Computed values

Calculations on CsHgBrICl (P2₁/m) with PBEsol+D3(BJ) (remark: doubtful: it includes the strain energy of another functional's geometry) yield an enthalpy of formation of -1.2 eV/atom.

Calculations on Hf2ZrSiC4 (P3m1) (P3m1 order with 10% unlike pairs) with r2SCAN yield an enthalpy of formation of -0.3 eV/atom.

With r2SCAN, we obtain for In (Cmce) an enthalpy of formation of 0.0 eV/atom.

As measured, CdBr2 (C19, R-3m) has a formation enthalpy of -316.2 kJ/mol (298.15 K). Calculations on CdBr2 (P63mc) with HSE06+D3 yield an enthalpy of formation of -1.0 eV/atom.